{"compound": "hexagonal C1 Sb3 Zr5", "space_group": "P63/mcm, #193", "system": "spin polarisation off", "method": "DFT (r2SCAN)", "volume [A^3/atom]": 20}
{"compound": "tetragonal Cu1 Fe2 Pt1", "space_group": "I4/mmm, #139", "method": "DFT (r2SCAN)", "μ_Fe [μ_B]": 3.13, "μ_Pt [μ_B]": 0.40, "μ_Cu [μ_B]": 0.12}
{"compound": "monoclinic Co2 Sb3 Te1", "space_group": "Pm, #6", "method": "DFT (r2SCAN)", "ρλ product along the least favorable axis [×10⁻¹⁶ Ω m²]": 61.8}
{"compound": "monoclinic Ag2 O5 Te1", "space_group": "Cc, #9", "system": "T = 300 K", "method": "DFT (r2SCAN)", "cubic anharmonicity of the forces at classical thermal amplitudes as a percentage of the harmonic term": 16, "percentage contribution of four-phonon processes to the scattering of heat-carrying phonons": 28, "tunnelling contribution as a percentage of thermal conductivity": 22}
{"compound": "monoclinic Ba4 Fe3 Se10", "space_group": "P21/c, #14", "system": "(010) slab, top layer Se, then a half-occupied layer of Fe, Se, Se, Ba, Ba and FeSe2", "method": "r2SCAN+rVV10", "depth of empty surface states below the conduction band minimum [eV]": 0.39, "tensile surface stress τ averaged over in-plane directions [N/m]": 0.2}
{"compound": "NaInBr2", "space_group": "Fd-3m", "method": "r2SCAN+rVV10", "hull distance [meV/atom]": 56, "E_coh [eV per atom]": 2.90, "density ρ [g/cm³]": 4.05}
{"compound": "orthorhombic C15H15ClCuN3", "space_group": "Cmc21, #36", "method": "r2SCAN+rVV10", "mean net atomic charge of N from Bader analysis [e]": -1.32, "mean net atomic charge of H from Bader analysis [e]": 0.09, "mean net atomic charge of Cu from Bader analysis [e]": 0.75, "mean net atomic charge of C from Bader analysis [e]": 0.18, "mean net atomic charge of Cl from Bader analysis [e]": -0.75}
{"compound": "Pd2AuZn3", "space_group": "P4/mmm", "system": "at 2.5 GPa", "method": "HISS", "lowest zone-centre optic mode frequency (negative when imaginary) [1/cm]": 65.47}
{"compound": "rhombohedral Bi2 Ca1 O6 Zr1", "space_group": "R-3, #148", "method": "hybrid DFT (HSE06)", "theoretical minimum direct band gap [eV]": 3.791}
{"compound": "orthorhombic CH10AlFN2O6P2", "space_group": "Cmcm, #63", "method": "r2SCAN and r2SCAN+rVV10", "optical dielectric constant": 2.35, "ionic part of the relative permittivity": 2.71, "refractive index": 1.53, "Δn": 0.031, "optical reflectivity at photon energies below Eg": 0.044, "electronic part of the polarisability (αel) [Å³ per formula unit]": 15.9}
{"compound": "SrSbO3", "space_group": "C2/m", "method": "DFT (r2SCAN)", "median photon energy of the optical transitions [eV]": 6.273}
{"compound": "monoclinic zirconium oxide", "system": "Fe_i", "method": "hybrid DFT (HSE06)", "(+1/0) charge transition level above the VBM [eV]": 4.47, "(+1/0) charge transition level below the CBM [eV]": 0.78, "(0/-1) charge transition level above the VBM [eV]": 4.88, "(0/-1) charge transition level below the CBM [eV]": 0.37}
{"compound": "monoclinic Ba7 Ir6 O19", "space_group": "C2/m, #12", "system": "(001) slab, top layer Ba, then O", "method": "DFT (r2SCAN)", "tensile surface stress τ averaged over in-plane directions [N/m]": 0.6}
{"compound": "cubic Cu1 F6 Rh1 Tl2", "space_group": "Fm-3m, #225", "method": "DFT (r2SCAN)", "theoretical energy gap [eV]": 0.6}
{"compound": "rhombohedral Au9 Ba1 Sb2", "space_group": "R-3m, #166", "method": "DFT (r2SCAN)", "E_f [eV per atom]": -0.2}
{"compound": "hexagonal Cu2 La2 Pb1 Sn1", "space_group": "P-6m2, #187", "system": "(0001)-plane biaxial strain: -0.8%", "method": "PET-OMAD-S (machine-learned potential)", "volume [A^3/atom]": 24}
{"compound": "cubic PbTe (110)/monoclinic MgWO4 (010) interface, lattice match 2", "method": "r2SCAN+rVV10", "work of separation W_sep [J/m2]": 0.339, "minimum distance across the interface d_min [Å]": 2.91, "interface dipole potential step ΔV [eV]": -0.0119}
{"compound": "monoclinic Cu1 O5 Sr1 Te1", "space_group": "C2/c, #15", "method": "DFT (r2SCAN)", "remark": "has imaginary modes; without LO-TO splitting", "maximum zone-center phonon frequency (no LO-TO splitting) [1/cm]": 771}
{"compound": "tetragonal CuGaSe2 (110)/cubic CuCl (110) interface", "method": "r2SCAN+rVV10", "remark": "this method missed its lab check", "VBM of CuGaSe2 relative to CuCl [eV]": -0.05, "CBM of CuGaSe2 relative to CuCl [eV]": -0.37}
{"compound": "tetragonal F1 P1 Sr1 Zn1", "space_group": "P4/nmm, #129", "system": "P_F", "method": "r2SCAN with HSE06 band edges", "zero-phonon line for hole capture in charge state +1 [eV]": 0.93, "lattice relaxation energy for hole capture by the +1 charge state [eV]": 0.68, "⟨ħω⟩ (h⁺ capture, initial q = +1) [meV]": 26, "Huang–Rhys factor (lower bound) for hole capture in the +1 charge state": 25.8, "classical barrier for nonradiative hole capture in charge state +1 [eV]": 0.02}
{"compound": "tetragonal Ir1 Ni1 Ta4", "space_group": "I422, #97", "method": "DFT (r2SCAN)", "mean net atomic charge of Ta from Bader analysis [e]": 0.78, "mean net atomic charge of Ni from Bader analysis [e]": -1.05, "mean net atomic charge of Ir from Bader analysis [e]": -2.06}
{"compound": "orthorhombic C4 Ta1 Ti3", "space_group": "Cmmm, #65", "system": "V_C^×, Wyckoff position 4i (0, 0.25, 0), C-rich limit", "method": "DFT (r2SCAN)", "ΔEf [eV]": 0.7}
{"compound": "La3Se4", "space_group": "I-43d", "method": "r2SCAN+rVV10", "largest phonon frequency in the Brillouin zone [1/cm]": 170, "phonon band centre [1/cm]": 114, "Debye temperature θD from the average phonon frequency [K]": 218, "maximum phonon gap [1/cm]": 8, "ZPE [meV/atom]": 21.2, "specific heat at constant volume at 298 K [J g⁻¹ K⁻¹]": 0.232, "observed": "Debye temperature 195 K (calorimetric)"}
{"compound": "In4Sn4BiSb3", "space_group": "Pm", "method": "MS0", "electronic density of states near the Fermi level (within about 0.4 eV) [states/eV per atom]": 0.424}